First-principles data

| Compound | Space group | Functional | Result |
|---|---|---|---|
| MoS2Cl3 | No. 2 | DFT (PBE) | D_calc 2.65 g/cm³; atomization energy per atom 3.51 eV/atom |
| NaCa2Ta3O10 | I-4m2 | r2SCANh | calculated min. direct gap 4.02 eV; calculated band gap with SOC 3.53 eV; D_calc 6.05 g/cm³; decomposition energy (negative if stable) 68 meV per atom |